crystal & space group & system & theory & remark & result \\
\hline
gamma-silicon nitride & Fd$\bar{3}$m & phosphorus atom occupying a nitrogen lattice site & DD-RSH-CAM & further charges may be stable & transition level above valence band (-1/-2) 4.89 eV; transition level below conduction band (-1/-2) 0.51 eV \\
CsKH2 & R3m & on the lattice of CsRbH2 & SCAN & - & calculated smallest direct gap 3.127 eV \\
orthorhombic Ba$_2$GeSe & Cmcm & - & r2SCAN+rVV10 & metallic, and in good metals electrons carry most of the heat & bulk over shear modulus 1.78; longitudinal sound speed 3.48 km/s; transverse sound speed 1.97 km/s; mean sound speed 2.20 km/s; Debye temperature 200 K; minimum lattice thermal conductivity 0.39 W/(m K) \\
tetragonal zirconium niobium platinum antimonide (ZrNbPt$_{12}$Sb$_2$) & I4/mmm & - & PBEsol & - & lowest optical phonon at the zone centre (negative if imaginary) 51.52 cm⁻¹ \\
R-3m MgAl2Se4(0001) on Fd-3m Ge(100), fit 2 & - & - & r2SCAN+rVV10 & - & work of separation 0.261 J/m²; shortest distance across 3.27 Å; interface dipole -0.522 eV \\
Ca2RuO5 & P212121 & - & r2SCAN & - & magnetic moment 0.00 μB per atom \\
tetragonal Al$_4$P$_3$As & I$\bar{4}$2m & under uniaxial strain of -1.2% in the [001] direction & WC & - & calculated band gap 1.32 eV \\
rhombohedral magnesium indium telluride (MgInTe$_2$) & R$\bar{3}$m & - & r2SCAN+rVV10 & - & band centre from the Fermi level (filled shells, Te 5p) -2.98 eV \\
monoclinic Cu$_2$ZnMnIn$_2$O$_6$ & Pm & - & spin-polarised G0W0 from HSE06 (with r2SCAN+U's spin-orbit coupling added) & - & splitting of the conduction edge between the spins by G0W0 from HSE06 with spin-orbit coupling 0.00 eV; band gap by G0W0 from HSE06 with spin-orbit coupling 1.76 eV; margin from the conduction edge up to the lowest empty d level by G0W0 from HSE06 with spin-orbit coupling 4.38 eV \\
orthorhombic K$_2$InLiTeSe & I2$_1$2$_1$2$_1$ & cell parameters taken from K$_2$NaLiTeSe & r2SCAN & - & lowest optical phonon at the zone centre (negative if imaginary) -103.5 cm⁻¹ \\
Pd8Cu2S & Immm & - & r2SCAN & - & interband ε2 (0.5 eV) 93; interband ε2 (0.75 eV) 77; interband ε2 (1 eV) 52; interband ε2 (1.25 eV) 37; interband ε2 (1.5 eV) 25; interband ε2 (2 eV) 18 \\
hexagonal IrAl$_3$ intermetallic & P6$_3$/mmc & palladium atom occupying an iridium lattice site, 25% Pd substitution & v2-sregTM & - & density of states within about 0.4 eV of the Fermi level 0.254 states/eV per atom \\
CaZnGa3 & I-4m2 & - & r2SCAN & - & plasma energy (a) 5.9 eV; plasma energy (c) 3.4 eV \\
hexagonal CaPd$_5$ intermetallic & P6/mmm & - & r2SCAN & - & phonon energy below which half of the resistivity at 77 K lies 9.0 meV \\
trigonal YAu$_2$ZnGa$_2$ intermetallic & P$\bar{3}$m1 & - & r2SCAN & metallic, and in good metals electrons carry most of the heat & bulk over shear modulus 4.79; longitudinal sound speed 3.56 km/s; transverse sound speed 1.44 km/s; mean sound speed 1.63 km/s; Debye temperature 183 K; minimum lattice thermal conductivity 0.51 W/(m K) \\
Sr2Ge4Sb3As & Cm & on the lattice of Sr2Sn4Sb3As & r2SCAN & - & lowest optical phonon at the zone centre (negative if imaginary) 28.96 cm⁻¹ \\